Task: estimate the r2SCAN meta-GGA result for Rh7Sn [Fm-3m, #225].
Answer: incompressibility 252 GPa

Q: What does DFT (PBEsol) give for Ti3AlN2 MAX phase?
A: The incompressibility is 189 GPa.

Q: What does r2SCAN meta-GGA give for LaGeSbO6 [P312, #149]?
A: The incompressibility is 154 GPa.

Q: What does r2SCAN meta-GGA give for Ti4In2N [I41/amd]?
A: The incompressibility is 135 GPa.

Q: What does r²SCAN+rVV10 give for H2SeO4 [P212121, #19]?
A: The incompressibility is 20 GPa.

Task: estimate the r2SCAN meta-GGA result for Y4GeSi3 [Pmm2].
Answer: incompressibility 91 GPa

Q: What does r2SCAN meta-GGA give for Sr2IrO5 [Pnma, #62]?
A: The incompressibility is 100 GPa.

Task: estimate the r²SCAN+rVV10 result for C13H14AgClN2O4S2 [P-1, #2].
Answer: incompressibility 13 GPa

Task: estimate the r2SCAN meta-GGA result for Sr2Ge4TeO12 [P4/nbm].
Answer: incompressibility 118 GPa

Q: What does r2SCAN meta-GGA give for SrRhN [P42/mmc, #131]?
A: The incompressibility is 107 GPa.

Task: estimate the r2SCAN meta-GGA result for RbK2PdF5 [P4/mbm, #127].
Answer: incompressibility 31 GPa

Task: estimate the r2SCAN meta-GGA result for Cu2MgSiS4 [I-42m].
Answer: incompressibility 81 GPa

Q: What does r2SCAN meta-GGA give for ZnAlBS4 [I-4, #82]?
A: The incompressibility is 69 GPa.

Task: estimate the r2SCAN meta-GGA result for ScFe10Si2 [Immm, #71].
Answer: incompressibility 149 GPa

Q: What does DFT (PBEsol) give for Cu4In2SnSb [Pm, #6]?
A: The incompressibility is 89 GPa.

Task: estimate the r2SCAN meta-GGA result for Ir6CuGa5 [Cmmm, #65].
Answer: incompressibility 250 GPa